Simulation summary

compound	space group	functional	result
Ta2MoB2	P4/mbm	r2SCAN	C11 611 GPa; C12 122 GPa; C13 158 GPa; C33 545 GPa; C44 228 GPa; C66 191 GPa
Zr4PdZn	P4/mmm	r2SCAN	C11 186 GPa; C12 74.4 GPa; C13 98.6 GPa; C33 129 GPa; C44 72.1 GPa; C66 45.8 GPa
InMgHo	P-62m	r2SCAN	C11 109 GPa; C12 27.6 GPa; C13 38.5 GPa; C33 111 GPa; C44 58.0 GPa
C6H13O3P	P2_1/m	r2SCAN+rVV10	C44 6.0 GPa; C55 9.9 GPa; C66 6.9 GPa; C15 -0.5 GPa; C25 2.1 GPa; C35 -2.8 GPa
C12H18NiO4	P-1	r2SCAN+rVV10	C11 22.0 GPa; C12 9.3 GPa; C13 18.0 GPa; C22 21.9 GPa; C23 5.8 GPa; C33 20.9 GPa
Ti8C4Bi	C2/m	r2SCAN	C11 267 GPa; C12 77.5 GPa; C13 96.0 GPa; C22 335 GPa; C23 75.2 GPa; C33 265 GPa
dimagnesium silicate	Cmc2_1	r2SCAN	C11 485 GPa; C12 32.4 GPa; C13 83.8 GPa; C22 360 GPa; C23 129 GPa; C33 386 GPa
Au2Mg3Sr	P6/mmm	r2SCAN	C11 79.6 GPa; C12 36.3 GPa; C13 45.9 GPa; C33 89.6 GPa; C44 28.7 GPa
LiTiO(AsO4)	Pnma	r2SCAN	C11 133 GPa; C12 65.5 GPa; C13 63.4 GPa; C22 253 GPa; C23 77.0 GPa; C33 148 GPa
Mo5W7	C2/m	r2SCAN	C11 488 GPa; C12 187 GPa; C13 225 GPa; C22 528 GPa; C23 187 GPa; C33 489 GPa
Fe2B	Fddd	r2SCAN	C11 430 GPa; C12 151 GPa; C13 119 GPa; C22 410 GPa; C23 151 GPa; C33 432 GPa
PuP2S6	P4_2/m	r2SCAN+rVV10	C11 37.8 GPa; C12 4.1 GPa; C13 17.8 GPa; C33 81.1 GPa; C44 14.7 GPa; C66 3.8 GPa
V4Bi6SrO20	P-1	r2SCAN	C24 4.4 GPa; C25 3.9 GPa; C26 -0.7 GPa; C34 5.8 GPa; C35 -5.1 GPa; C36 8.2 GPa
W2TiAlO8	P-1	r2SCAN+U	C11 381 GPa; C12 149 GPa; C13 175 GPa; C22 376 GPa; C23 188 GPa; C33 318 GPa
InMo2O7F	P2/c	r2SCAN	C11 157 GPa; C12 47.4 GPa; C13 41.5 GPa; C22 214 GPa; C23 110 GPa; C33 218 GPa
YLaCa2Te4	P2/m	r2SCAN+rVV10	C11 88.9 GPa; C12 26.3 GPa; C13 39.9 GPa; C22 89.1 GPa; C23 39.9 GPa; C33 75.3 GPa
C14H18N4O12Zn	P-1	r2SCAN+rVV10	C11 38.5 GPa; C12 20.7 GPa; C13 16.7 GPa; C22 37.1 GPa; C23 12.9 GPa; C33 23.2 GPa
MnMgTe4	P2_1/c	r2SCAN+rVV10	C11 79.9 GPa; C12 27.5 GPa; C13 27.1 GPa; C22 80.8 GPa; C23 26.7 GPa; C33 80.5 GPa
CaNb3O6	Immm	r2SCAN	C44 113 GPa; C55 68.5 GPa; C66 93.2 GPa
Sc3LaTe6	P2_1/m	r2SCAN+rVV10	C46 -2.5 GPa
AuSr2As2	C2/m	r2SCAN+rVV10	C44 37.5 GPa; C55 41.7 GPa; C66 19.5 GPa; C15 -14.4 GPa; C25 -8.1 GPa; C35 -1.8 GPa
Sc3Ru3Sn2Si	P-62m	r2SCAN	C11 211 GPa; C12 116 GPa; C13 89.2 GPa; C33 197 GPa; C44 93.6 GPa
Ca2Ir2Si	C2/c	r2SCAN	C11 194 GPa; C12 87.4 GPa; C13 99.0 GPa; C22 125 GPa; C23 66.4 GPa; C33 173 GPa
C11H8IN3O	P-1	r2SCAN+rVV10	C45 -2.5 GPa; C46 0.7 GPa; C56 -4.5 GPa